Ga2YbGe3 [Cmc21] | r2SCAN | average Bader charge of Yb: 1.41 e | average Bader charge of Ga: 0.18 e | average Bader charge of Ge: -0.59 e
Sn8Sb3 [R-3m] | r²SCAN+rVV10 | average Bader charge of Sn: 0.14 e | average Bader charge of Sb: -0.37 e
C14 Co2Nb [P63/mmc] | r2SCAN | average Bader charge of Nb: 0.88 e | average Bader charge of Co: -0.44 e
SnTl2As2O6 [P-3m1] | r²SCAN+rVV10 | average Bader charge of Tl: 0.74 e | average Bader charge of Sn: 2.57 e | average Bader charge of As: 1.73 e | average Bader charge of O: -1.25 e
Au3Ag7Sb [P3m1] | r2SCAN | average Bader charge of Ag: 0.06 e | average Bader charge of Au: -0.23 e | average Bader charge of Sb: 0.26 e
Ba2CrPuO6 [Fm-3m] | r²SCAN+U | average Bader charge of Ba: 1.58 e | average Bader charge of Cr: 1.88 e | average Bader charge of Pu: 2.53 e | average Bader charge of O: -1.26 e
BaNa5Br7 [Cmcm] | r²SCAN+rVV10 | average Bader charge of Na: 0.87 e | average Bader charge of Ba: 1.56 e | average Bader charge of Br: -0.85 e
PuBa2O5 [C2/c] | r²SCAN+U | average Bader charge of Ba: 1.59 e | average Bader charge of Pu: 2.66 e | average Bader charge of O: -1.17 e
RuCdSr2O6 [C2/m] | r2SCAN | average Bader charge of Sr: 1.64 e | average Bader charge of Cd: 1.35 e | average Bader charge of Ru: 2.25 e | average Bader charge of O: -1.15 e
Ni2Co4V [P1] | r2SCAN | average Bader charge of V: 1.09 e | average Bader charge of Co: -0.11 e | average Bader charge of Ni: -0.33 e
AlSc2N [P63/mmc] | r2SCAN | average Bader charge of Sc: 1.59 e | average Bader charge of Al: -1.19 e | average Bader charge of N: -1.98 e
Cd3Hg3Sb2Br6 [P-3m1] | r²SCAN+rVV10 | average Bader charge of Hg: 0.12 e | average Bader charge of Cd: 0.93 e | average Bader charge of Sb: 0.17 e | average Bader charge of Br: -0.58 e